Computed values

| Compound | Symmetry | Case | Theory | Remark | Result |
|---|---|---|---|---|---|
| RuBiSe | P21/c | - | LDA | - | computed smallest direct gap 0.495 eV |
| V7O8 | I-42m | element: Li | r2SCAN | - | computed band gap once filled with Li 0.00 eV |
| AgGaSiS4 | I-4 | holmium dopant on a silver site | r2SCAN with HSE06 band edges | 4f levels left out | transition level above valence band (+2/0) 2.16 eV; transition level below conduction band (+2/0) 1.40 eV; transition level above valence band (0/-2) 3.24 eV; transition level below conduction band (0/-2) 0.32 eV |
| In2Sn2O7 | Fd-3m | - | r2SCAN | - | electron Frohlich coupling 1.37; electron polaron binding 68 meV; electron polaron mass 0.24 m_e; hole Frohlich coupling 3.74; hole polaron binding 193 meV; hole polaron mass 3.8 m_e |
| amorphous Si4O5N2 | - | interstitial O, mean over sites, Fermi level at the valence band's top, against O2 molecules | r2SCAN | the same calculation in HSE06 failed its lab check in oxides; a learned potential made the glass | formation energy (charge +1) -0.37 eV; formation energy (charge 0) -0.39 eV; formation energy (charge -1) 1.59 eV; formation energy (charge -2) 3.34 eV |
| LiAlSi2O6·H2O | P1 | - | r2SCAN | - | largest Pockels coefficient 0.76 pm/V; largest n3r 2.69 pm/V; largest n3r over the permittivity along the field 0.54 pm/V |
| BiCoO(PO4) | P21/c | - | r2SCAN+U | - | elastic constant (C46) 7.0 GPa |
| Ag2MgSnTe4 | I-42m | - | r2SCAN+rVV10 | - | mean Bader charge (Ag) 0.13 e; mean Bader charge (Mg) 1.59 e; mean Bader charge (Sn) 0.83 e; mean Bader charge (Te) -0.67 e |